glassy ZnO-Al₂O₃ (molar ratio 83.7:16.3) / r2SCAN+rVV10 (remark: a learned potential made the glass) / vibrational entropy at 300 K 2.49 k_B per atom / zero-point energy 68.2 meV/atom
amorphous Ge48S47Se5 / r2SCAN+rVV10 (remark: a learned potential made the glass) / vibrational entropy at 300 K 4.03 k_B per atom / zero-point energy 35.7 meV/atom
glassy Al₂O₃-doped SiO₂ (6.4 mol% Al₂O₃) / r2SCAN+rVV10 (remark: a learned potential made the glass; the cells have voids) / vibrational entropy at 300 K 1.67 k_B per atom / zero-point energy 104 meV/atom
amorphous Ge40Sb14Te46 / r2SCAN+rVV10 (remark: a learned potential made the glass) / vibrational entropy at 300 K 5.51 k_B per atom / zero-point energy 20.8 meV/atom
glassy SiO₂-La₂O₃-B₂O₃ (molar ratio 78.8:18.2:3) / r2SCAN+rVV10 (remark: a learned potential made the glass) / vibrational entropy at 300 K 2.08 k_B per atom / zero-point energy 90.9 meV/atom
glassy Si₄₄Se₂₆Ge₁₆Te₁₄ / r2SCAN+rVV10 (remark: a learned potential made the glass) / vibrational entropy at 300 K 3.88 k_B per atom / zero-point energy 40.5 meV/atom
amorphous Hf91Si9 oxide / r2SCAN+rVV10 (remark: a learned potential made the glass) / vibrational entropy at 300 K 2.39 k_B per atom / zero-point energy 70.7 meV/atom
glassy As₂₀Se₆₀Te₂₀ / r2SCAN+rVV10 (remark: a learned potential made the glass) / vibrational entropy at 300 K 5.40 k_B per atom / zero-point energy 23.1 meV/atom